DFT results

Calculations on [Ni(pz)2(TiF6)] (pz = pyrazine) with an applied strain of +0.5% with the DFT code (rVV10) yield a pore-limiting diameter of 3.27 angstrom, an E_b(CO2) of 65.5 kJ/mol, an E_b(C2H2) of 66.1 kJ/mol and a xenon binding strength of 46.8 kJ/mol.